According to r²SCAN+rVV10, C₁₄H₁₃NOS [P2₁] has a mean Bader basin volume V_Bader of C of 9.9 Å³, a mean Bader basin volume V_Bader of H of 6.2 Å³, a mean Bader basin volume V_Bader of O of 14.8 Å³, a mean Bader basin volume V_Bader of N of 10.8 Å³ and a mean Bader basin volume V_Bader of S of 25.1 Å³.

At the hybrid DFT (HSE06) level, SrPtGa3 [Cmcm] shows a DOS near EF (about ±0.2 eV) of 0.241 states/eV per atom.

According to DFT (r2SCAN), Al₅C₃N [P6₃mc] has a largest squared electromechanical coupling factor for thickness-shear vibration of 0.2 %, a maximum clamped-film piezoelectric constant e31,f of 0.15 C/m² and an energy-harvesting figure of merit FOM_max of 0.2 GPa.

At the DFT (r2SCAN) level, Cu₂O₃ [Cmmm] shows a wavelength of the reflectance dip of 580 nm and a reflectivity at the dip of 42 %.

According to r²SCAN+DMFT at 600 K with a fixed double counting, paramagnetic, Co2Zn3 [I4/mmm] (double counting: fixed, bands: r2scan, kelvin: 600) has an Eg (DMFT, paramagnetic) of 0.0 eV, a largest long-lived local moment along one axis in paramagnetic DMFT of 0.26 μ_B and a largest equal-time local moment ⟨m_z²⟩^(1/2) from dynamical mean-field theory (DMFT) of 1.32 μ_B.

At the r²SCAN+U level, YMn₇O₁₂ [Im-3] (remark: In frozen waves, with the same functional and other k-points, the mode nearest to the one at 84 cm⁻¹ lies at 72, so that frequency is doubtful) shows a pressure coefficient of the highest-frequency mode of 4.8 cm-1/GPa, a Grueneisen coefficient of the highest-lying vibrational mode of 1.63, a smallest Gruneisen parameter of phonon modes at 50 cm-1 and above of -0.5 and a bulk modulus B of 201 GPa.

According to HSE06+SOC, Si/Si0.78125Ge0.21875 on Si0.75Ge0.25(001) has a CBO (Si₀.₇₈₁₂₅Ge₀.₂₁₈₇₅ relative to Si) of 0.180 eV, a VBO (Si relative to Si₀.₇₈₁₂₅Ge₀.₂₁₈₇₅) of -0.118 eV, a computed band gap of Si of 0.961 eV and a computed band gap of Si₀.₇₈₁₂₅Ge₀.₂₁₈₇₅ of 1.023 eV.

According to r²SCAN+U, farringtonite-type MgCo₂(PO₄)₂ (at T = 300 K) has an ω at 50% κph accumulation (100 nm grains) of 79 cm-1 and an ω at 90% κph accumulation (100 nm grains) of 199 cm-1.